DFT results

When Pd7AuAs2 (I4/mmm) is calculated with r²SCAN, the Re(ε) at 633 nm is -4.1 and the ε2 at 633 nm is 14. When Y2Zn2Al (Immm, #71) is calculated with r²SCAN, the Re(ε) at 633 nm is -7.9 and the ε2 at 633 nm is 15. We ran r²SCAN on Y3S4 (I4/mmm) and found that its Re(ε) at 633 nm is 3.7 and its ε2 at 633 nm is 0.87. We ran r²SCAN on CaCoGe3 (I4mm, #107) and found that its Re(ε) at 633 nm is 0.37 and its ε2 at 633 nm is 21. We ran r²SCAN on Ni4PtZn5 (P4/mmm, #123) and found that its Re(ε) at 633 nm is -7.9 and its ε2 at 633 nm is 14. We ran r²SCAN on Y2Au2Si3 (Cmcm, #63) and found that its Re(ε) at 633 nm is 6.2 and its ε2 at 633 nm is 23. When Th3CmO8 (R-3m) is calculated with r²SCAN, the Re(ε) at 633 nm is 4.5 and the ε2 at 633 nm is 1.2. We ran r²SCAN on NiIr5Ga6 (P2/m) and found that its Re(ε) at 633 nm is -0.14 and its ε2 at 633 nm is 14. When Pt2CuIn4 (R-3m, #166) is calculated with r²SCAN, the Re(ε) at 633 nm is -13 and the ε2 at 633 nm is 12. We ran r2SCAN+rVV10 on Ba2Ag3ZnSb4 (P-4m2) and found that its Re(ε) at 633 nm is 11 and its ε2 at 633 nm is 13. We ran r²SCAN on Pt2Ag4Au5 (C2/m, #12) and found that its Re(ε) at 633 nm is -11 and its ε2 at 633 nm is 13. When Ca2ZnAl (P4/mmm, #123) is calculated with r²SCAN, the Re(ε) at 633 nm is -3.1 and the ε2 at 633 nm is 13. When La2RuPt3Ga4 (P-4m2, #115) is calculated with r²SCAN, the Re(ε) at 633 nm is -3.0 and the ε2 at 633 nm is 18. When YMg2In (F-43m) is calculated with r²SCAN, the Re(ε) at 633 nm is 7.1 and the ε2 at 633 nm is 31. We ran r²SCAN on Sr3Ag2Au9 (Immm, #71) and found that its Re(ε) at 633 nm is -9.1 and its ε2 at 633 nm is 10. When Ba4CaSn3O12 (Im-3m, #229) is calculated with r²SCAN, the Re(ε) at 633 nm is 2.4 and the ε2 at 633 nm is 0.33. We ran r²SCAN on PdCu5Au4 (P4/mmm, #123) and found that its Re(ε) at 633 nm is -11 and its ε2 at 633 nm is 10. We ran r²SCAN on YbNi2Si2 (I4/mmm) and found that its Re(ε) at 633 nm is -4.9 and its ε2 at 633 nm is 8.3. When VCrMnSi (F-43m, #216) is calculated with r²SCAN, the Re(ε) at 633 nm is 22 and the ε2 at 633 nm is 23. We ran r²SCAN on Y4Ir7Si6 (Im-3m, #229) and found that its Re(ε) at 633 nm is 20 and its ε2 at 633 nm is 11. When Ni7SbAs2 (I4/mmm, #139) is calculated with r²SCAN, the Re(ε) at 633 nm is -5.1 and the ε2 at 633 nm is 16. We ran r²SCAN on Sc4NCl5 (C2/m, #12) and found that its Re(ε) at 633 nm is 4.8 and its ε2 at 633 nm is 8.3. When BaPtZn3 (Imma, #74) is calculated with r²SCAN, the Re(ε) at 633 nm is 0.33 and the ε2 at 633 nm is 12. We ran r²SCAN on Ba4Zn3Ge5 (P-6m2, #187) and found that its Re(ε) at 633 nm is 3.9 and its ε2 at 633 nm is 14. We ran r²SCAN on LaAu9Zn3 (C2/m, #12) and found that its Re(ε) at 633 nm is -14 and its ε2 at 633 nm is 15. When MgPt2 (Pnma, #62) is calculated with r²SCAN, the Re(ε) at 633 nm is -12 and the ε2 at 633 nm is 25. We ran r²SCAN on MnCo2Al4 (R-3m, #166) and found that its Re(ε) at 633 nm is -1.6 and its ε2 at 633 nm is 17. We ran r²SCAN on Ba2MgIn6 (P-3m1, #164) and found that its Re(ε) at 633 nm is -6.6 and its ε2 at 633 nm is 21. We ran r²SCAN on HfZr2N (Cmc21) and found that its Re(ε) at 633 nm is 3.9 and its ε2 at 633 nm is 23. When Mn5Sb (Cmmm, #65) is calculated with r²SCAN, the Re(ε) at 633 nm is 3.0 and the ε2 at 633 nm is 17. We ran r²SCAN on Rh7Ga (Fm-3m, #225) and found that its Re(ε) at 633 nm is -30 and its ε2 at 633 nm is 25. We ran r²SCAN on AuSn2P (R3m, #160) and found that its Re(ε) at 633 nm is -22 and its ε2 at 633 nm is 28.